{"formula": "ordered PbSe0.25S0.75", "sg": "#221", "xc": "DFT-LDA", "energy of mixing from PbSe and PbS in the Fm-3m structure [meV/atom]": 10.26}